First-principles data

[r2SCAN+rVV10] Ag2GeBr4 (space group Fdd2): electrons per atom (filled shells, Ag 4d) = 9.9, band centre from the valence band top (filled shells, Ag 4d) = -2.44 eV, electrons per atom (filled shells, Ge 4s) = 2.0, band centre from the valence band top (filled shells, Ge 4s) = -6.43 eV, electrons per atom (filled shells, Ge 4p) = 1.7, electrons per atom (filled shells, Br 4p) = 5.4
[r²SCAN] SrRh2Sb2 (space group C2/m): colour CIELAB (L*) = 74, colour CIELAB (a*) = -1, colour CIELAB (b*) = 5, colour CIELAB (C*) = 5
[r2SCAN+rVV10] BiMnK (space group P4/nmm), for T = 300 K: median speed (heat carriers along the worst direction) = 1.1 km/s, median lifetime (heat carriers along the worst direction) = 62 ps
[r²SCAN] YMg5Ag6 (space group P2/m): absorption of a small sphere in water (400 to 700 nm) = 17 μm²/μm³, absorption of a small sphere in water (700 to 1350 nm) = 2.8 μm²/μm³
[r²SCAN] RbInSe2O6 (space group Pnma), for T = 300 K: frequency below which heat is carried (50%) = 41 cm-1, frequency below which heat is carried (90%) = 138 cm-1
[HSE06] N in place of Si at the interface of CoSi2(001) on Si(001), with half a plane of Co, 1.69×10¹⁴ per cm² (remark: another sort of site lies lower; the contact is strongly strained; a lone dopant may differ; an idealized interface; the same calculation in r2SCAN failed its lab check): energy relative to the main interface site (in place of Si, in the interior of Si) = 1.09 eV, energy relative to the main interface site (in place of Si, in the third atomic layer of Si) = 0.20 eV, energy relative to the main interface site (in place of Si, in the second atomic layer of Si) = 0.00 eV, energy relative to the main interface site (as an interstitial, in the interface) = -1.05 eV, energy relative to the main interface site (in place of Si, in the interior of CoSi2) = 3.12 eV
[r²SCAN] perovskite-type YRh3B (space group Pm-3m), (100) surface, ending in YRh over Rh2B: work function = 3.8 eV
[r²SCAN] In3Pt2 (space group P-3m1), (10-10) facet, d_slab = 7.9 Å: calculated band gap = 0.0 eV
[r²SCAN] Ce3Si2S8Br (space group C2/c), (110) facet, terminated by a half-occupied layer of Br, with Ce beneath: filled surface states above valence top = 0.53 eV, tensile surface stress averaged over directions = -0.1 N/m
[OFR2] Sn2TaS3Se3 (space group P3m1): density of states within about 0.4 eV of the Fermi level = 0.251 states/eV per atom
[r²SCAN] Na2TiOS2 (space group P21/c): rms displacement along one axis at 298 K (Na) = 0.146 Å, rms displacement along one axis at 298 K (Ti) = 0.099 Å, rms displacement along one axis at 298 K (O) = 0.125 Å, rms displacement along one axis at 298 K (S) = 0.121 Å
[r2SCAN + SOC] Sc2Pt3Si2 (space group Pbam) (remark: The undoped crystal's own electrons and holes change the coefficient by 10 μV/K or more up to 10²¹ per cm³ at 300 K, up to 10²¹ at 600 K and up to 10²¹ at 900 K, and the second set's often at heavier doping and lower temperature too. Those values hang on the overlap, and on giving electrons and holes the same relaxation time. HSE06 gives these bands no gap): undoped Seebeck coefficient (a, 300 K) = -15 μV/K, undoped Seebeck coefficient (a, 600 K) = -36 μV/K, undoped Seebeck coefficient (a, 900 K) = -43 μV/K, undoped Seebeck coefficient (b, 300 K) = 24 μV/K, undoped Seebeck coefficient (b, 600 K) = 37 μV/K, undoped Seebeck coefficient (b, 900 K) = 43 μV/K
[r2SCAN with HSE06 band edges] CuNiSbS3 (space group P212121), Sb vacancy, in the growth that favours it most: formation energy with Fermi level in mid gap = 1.89 eV
[r²SCAN] orthorhombic NbBiO4, for T = 600 K: cubic forces at classical thermal displacements percent of harmonic = 20, four phonon percent of heat carrying phonons scattering = 21, tunnelling percent of conductivity = 43
[r²SCAN] Au3Ni2Ti3 (space group P-62m): colour CIELAB (L*) = 79, colour CIELAB (a*) = 0.00, colour CIELAB (b*) = 2, colour CIELAB (C*) = 2
[r²SCAN] Pd4MoNb (space group Pmmm): permittivity at 633 nm (ε1) = 2.3, permittivity at 633 nm (ε2) = 27
[r2SCAN+rVV10] NiCo8 (space group I4/mmm): density of states within about 0.2 eV of the Fermi level = 0.774 states/eV per atom, spin polarisation near the Fermi level = -68.48 %, largest spin moment on one atom = 1.928 μB
[r2SCAN+rVV10] BiAs3Te6 (space group R3m), (0001) facet: surface energy = 0.2 J/m2
[PBEsol] Si4C3Ge (space group I-42m), pressure: 7.5 GPa (remark: without LO-TO splitting): top optical phonon = 787 cm-1
[r²SCAN] Ga4AuRhY2 (space group Amm2): field gradient Vzz (Rh) = 4.48 ×10²¹ V/m², field gradient's asymmetry (Rh) = 0.79
[r²SCAN] Be2(BO3)F (space group R32): shear modulus = 56 GPa, Young's modulus = 147 GPa
[r²SCAN] Suzuki-type CdNa6Cl8: net moment = 0.0 μB/atom
[Meep, on r2SCAN] Co6Si2B (space group P-62m): wire-grid extinction ratio at 193 nm = 27.7 dB, wire-grid transmittance at 193 nm = 28 %
[HSE06] C13H15BrO3 (space group P21): calculated least direct gap = 4.43 eV, calculated band gap with spin-orbit coupling = 4.35 eV